First-principles data

Sr2Pd3AgIn4 in P-4m2
functional: r²SCAN
convex hull distance ΔE_hull: 38 meV atom⁻¹
cohesive energy Ec: 3.43 eV per atom
DOS at EF: 0.49 per eV per atom
unrenormalized Sommerfeld coefficient γ0: 11.6 mJ/(mol K²)
theoretical density: 7.36 g/cm3